Calculated properties

Crystal & Space group & Functional & Result \\
\hline
Cs2KMoF6 & #225 & r2SCAN & unit cell volume (40 atoms) 779.3 Å³ \\
CsK2Au3As2 & #166 & r²SCAN+rVV10 & unit cell volume (hexagonal axes) 673.4 Å³; number of atoms in the cell 24; volume per atom 28.06 Å³ \\
HgV2O6 & #12 & r²SCANh & unit cell volume (18 atoms) 244.6 Å³; volume per atom 13.59 Å³ \\
Ca3ZnN & #221 & LDA & unit cell volume 108.1 Å³; number of atoms in the cell 5 \\
Ba2PtZn & #38 & r²SCAN+SOC & unit cell volume 262.5 Å³; number of formula units Z 2 \\
NbMoSe4 & Pmmn & r²SCAN+rVV10 & unit cell volume (Z = 2) 258.0 Å³ \\
AgPb2Cl6 & #136 & r²SCAN+rVV10 & unit cell volume 523.8 Å³; number of atoms in the cell 18 \\
GeSi3 & #10 & HISS & unit cell volume 163.7 Å³; number of formula units Z 2 \\
Cs2US4 & I4/mmm & r2SCAN & unit cell volume 473.5 Å³; number of formula units Z 2 \\
K2Au & P6/mmm & HSE06 & unit cell volume (Z = 1) 107.8 Å³; volume per atom 35.93 Å³ \\
GaO & #187 & rev-vdW-DF2 & unit cell volume 107.3 Å³; number of formula units Z 4 \\
GeSc2Sb2Te7 & #156 & rVV10 & unit cell volume (Z = 1) 378.8 Å³ \\
CrIClF & #70 & r²SCAN+U & unit cell volume (Z = 16) 1608 Å³ \\
AgSi2SbAs2 & Cmc21 & HSE06+D3 & unit cell volume 553.4 Å³; number of formula units Z 4; volume per atom 23.06 Å³ \\
stillwellite-type BaBPO5 & - & r2SCAN & unit cell volume (Z = 3) 308.4 Å³ \\
Ir2Ni & #164 & r²SCAN+rVV10 & unit cell volume (3 atoms) 39.06 Å³ \\
KCu2AsS4 & #121 & r2SCAN & unit cell volume (16 atoms) 334.1 Å³ \\
BaSrAg2Se3 & #8 & SevenNet-0 (machine-learned potential) & unit cell volume 780.7 Å³; number of atoms in the cell 28; volume per atom 27.88 Å³ \\
Zn2HgSeTe2 & #119 & r2SCAN & unit cell volume (12 atoms) 342.4 Å³ \\
KYZr2O6 & #123 & PBE & unit cell volume (Z = 1) 140.1 Å³ \\
AlCu & #166 & PBE+rVV10L & unit cell volume (hexagonal axes, 6 atoms) 82.14 Å³ \\
TiNbMnCo & #216 & r2SCAN & unit cell volume (16 atoms) 220.0 Å³ \\
Ca2RuCuZn6 & #12 & r2SCAN & unit cell volume 392.7 Å³; number of atoms in the cell 20 \\
Ba3SrGe2O8 & Amm2 & PBEsol & unit cell volume (28 atoms) 398.1 Å³ \\
B2 ScCu & #221 & r2SCAN & unit cell volume 33.89 Å³; number of formula units Z 1 \\
BaIr2Tl5 & #71 & PET-MAD-S 1.6 (machine-learned potential) & unit cell volume 416.7 Å³; number of atoms in the cell 16 \\
Cs4RbCuSb2 & #166 & r2SCAN & unit cell volume (hexagonal axes, 24 atoms) 1064 Å³ \\
GaRhCl6 & Fdd2 & r2SCAN & unit cell volume (64 atoms) 1478 Å³; volume per atom 23.09 Å³ \\
Hf2CoCuGe2 & R3m & PBEsol & unit cell volume (hexagonal axes, 18 atoms) 296.2 Å³ \\
Ti2AgCu3 & #156 & PBEsol & unit cell volume 83.50 Å³; number of atoms in the cell 6 \\
Zr4TaNbN6 & #187 & r2SCAN & unit cell volume (12 atoms) 138.4 Å³ \\
TiF2 & #136 & r²SCAN+U & unit cell volume (Z = 2) 80.16 Å³ \\